DFT results

Within PBE+U, K2Ti7Mn2O19 (C2/m) is found to have a lattice constant a of 12.52 angstrom, a unit-cell edge length b of 3.839 angstrom, a cell parameter along the c axis of 15.70 angstrom and an angle β between the conventional lattice vectors a and c of 104.0 degrees.
Within r²SCAN+rVV10, F5SnTl (P4/m) is found to have a volume of 18 Å³/atom.